DFT results

According to r2SCAN, orthorhombic CeSc$_{2}$WO$_{8}$ in Cmmm has a 5d-projected electron count per W site in the occupied bands of 3.0, a mean energy of the filled tungsten 5d states measured from the valence band edge of -4.55 eV, a 2p-projected electron count per O site in the occupied bands of 4.8 and a mean energy of the filled oxygen 2p states measured from the valence band edge of -2.43 eV. According to r2SCAN, quaternary Heusler TiFeCoAl has a 3d-projected electron count per Ti site in the occupied bands of 2.9, a mean energy of the filled titanium 3d states measured from the valence band edge of -2.32 eV, a 3d-projected electron count per Fe site in the occupied bands of 7.1, a mean energy of the filled iron 3d states measured from the valence band edge of -1.51 eV, a 3d-projected electron count per Co site in the occupied bands of 7.9 and a mean energy of the filled cobalt 3d states measured from the valence band edge of -2.03 eV. At the r2SCAN level, trigonal BaPt(AsO$_{4}$)$_{2}$ in P-3 shows a 4p-projected electron count per As site in the occupied bands of 1.2, a mean energy of the filled arsenic 4p states measured from the valence band edge of -5.11 eV, a 2p-projected electron count per O site in the occupied bands of 5.0 and a mean energy of the filled oxygen 2p states measured from the valence band edge of -3.01 eV. According to r²SCAN+rVV10, monoclinic CdUBr$_{6}$ in C2/m has a 4d-projected electron count per Cd site in the occupied bands of 10, a mean energy of the filled cadmium 4d states measured from the valence band edge of -8.53 eV, a 6d-projected electron count per U site in the occupied bands of 2.3, a 5f-projected electron count per U site in the occupied bands of 2.9, a mean energy of the filled uranium 5f states measured from the valence band edge of -0.83 eV and a 4p-projected electron count per Br site in the occupied bands of 5.3. According to r2SCAN, tetragonal MgPt$_{2}$Zn in I4/mmm has a 5d-projected electron count per Pt site in the occupied bands of 9.3, an occupied Pt 5d band center relative to the Fermi level of -3.27 eV, a 3d-projected electron count per Zn site in the occupied bands of 10 and an occupied Zn 3d band center relative to the Fermi level of -7.31 eV. At the r²SCAN+rVV10 level, monoclinic Bi$_{3}$Te$_{4}$O$_{10}$Cl$_{5}$ in C2/m shows a 6s-projected electron count per Bi site in the occupied bands of 1.9, a mean energy of the filled bismuth 6s states measured from the valence band edge of -8.39 eV, a 6p-projected electron count per Bi site in the occupied bands of 1.3, a mean energy of the filled bismuth 6p states measured from the valence band edge of -3.88 eV, a 5s-projected electron count per Te site in the occupied bands of 1.4 and a mean energy of the filled tellurium 5s states measured from the valence band edge of -8.75 eV. According to r2SCAN, hexagonal Y$_{3}$Cu$_{4}$Ge$_{2}$ in P-62m has a 4d-projected electron count per Y site in the occupied bands of 2.2, an occupied Y 4d band center relative to the Fermi level of -2.23 eV, a 3d-projected electron count per Cu site in the occupied bands of 9.7, an occupied Cu 3d band center relative to the Fermi level of -2.89 eV, a 4s-projected electron count per Ge site in the occupied bands of 1.4 and an occupied Ge 4s band center relative to the Fermi level of -8.54 eV. According to r²SCAN+U, triclinic Dy$_{2}$CuGe$_{4}$O$_{12}$ in P-1 has a 4p-projected electron count per Ge site in the occupied bands of 1.0, a mean energy of the filled germanium 4p states measured from the valence band edge of -4.24 eV, a 2p-projected electron count per O site in the occupied bands of 5.0 and a mean energy of the filled oxygen 2p states measured from the valence band edge of -2.49 eV. According to r²SCAN+rVV10, CaYCuTe2Se in Cmcm has a 4d-projected electron count per Y site in the occupied bands of 2.0, a 3d-projected electron count per Cu site in the occupied bands of 9.8, a mean energy of the filled copper 3d states measured from the valence band edge of -2.31 eV, a 5s-projected electron count per Te site in the occupied bands of 1.8, a mean energy of the filled tellurium 5s states measured from the valence band edge of -11.10 eV and a 5p-projected electron count per Te site in the occupied bands of 4.9. At the r2SCAN level, tetragonal ZrTiSn in I4/mmm shows a 4d-projected electron count per Zr site in the occupied bands of 3.1, an occupied Zr 4d band center relative to the Fermi level of -1.57 eV, a 3d-projected electron count per Ti site in the occupied bands of 2.9, an occupied Ti 3d band center relative to the Fermi level of -1.36 eV, a 5s-projected electron count per Sn site in the occupied bands of 1.3 and an occupied Sn 5s band center relative to the Fermi level of -7.97 eV. At the r2SCAN level, monoclinic Ni$_{2}$CoGa in C2/m shows a 3d-projected electron count per Ni site in the occupied bands of 8.9, an occupied Ni 3d band center relative to the Fermi level of -2.09 eV, a 3d-projected electron count per Co site in the occupied bands of 7.8, an occupied Co 3d band center relative to the Fermi level of -2.70 eV, a 4s-projected electron count per Ga site in the occupied bands of 1.3 and an occupied Ga 4s band center relative to the Fermi level of -7.79 eV. According to r2SCAN, orthorhombic PbLuCuS$_{3}$ in Cmcm has a 3d-projected electron count per Cu site in the occupied bands of 9.7, a mean energy of the filled copper 3d states measured from the valence band edge of -1.92 eV, a 3p-projected electron count per S site in the occupied bands of 4.8 and a mean energy of the filled sulfur 3p states measured from the valence band edge of -3.00 eV. According to r2SCAN, monoclinic AuSb$_{2}$P in Cm has a 3p-projected electron count per P site in the occupied bands of 3.6 and an occupied P 3p band center relative to the Fermi level of -3.78 eV. At the r²SCAN+U+rVV10 level, monoclinic KMnInCl$_{4}$ in P2$_{1}$/m shows a 3p-projected electron count per K site in the occupied bands of 6.0, a mean energy of the filled potassium 3p states measured from the valence band edge of -12.48 eV, a 3d-projected electron count per Mn site in the occupied bands of 5.2, a mean energy of the filled manganese 3d states measured from the valence band edge of -2.97 eV, a 5s-projected electron count per In site in the occupied bands of 1.9 and a mean energy of the filled indium 5s states measured from the valence band edge of -1.81 eV. According to r2SCAN, orthorhombic ScZr$_{2}$Sb in Cmcm has a 3d-projected electron count per Sc site in the occupied bands of 1.8, an occupied Sc 3d band center relative to the Fermi level of -1.74 eV, a 4d-projected electron count per Zr site in the occupied bands of 3.2, an occupied Zr 4d band center relative to the Fermi level of -1.49 eV, a 5s-projected electron count per Sb site in the occupied bands of 1.5 and an occupied Sb 5s band center relative to the Fermi level of -10.09 eV. At the r2SCAN level, orthorhombic BiTi$_{8}$O$_{7}$ in Cmmm shows a 6s-projected electron count per Bi site in the occupied bands of 1.7, an occupied Bi 6s band center relative to the Fermi level of -12.25 eV, a 6p-projected electron count per Bi site in the occupied bands of 3.6, an occupied Bi 6p band center relative to the Fermi level of -3.60 eV, a 3d-projected electron count per Ti site in the occupied bands of 2.6 and an occupied Ti 3d band center relative to the Fermi level of -3.01 eV.